Computed values

Q: What does PBEsol give for orthorhombic CaZnO2 in Pnma?
A: The average electron effective mass is 0.33 m0.

Task: estimate the HSE06 result for monoclinic CaH4S2Br2 in C2/m.
Answer: average of the 2 shortest interatomic distances from the S site 1.345 Å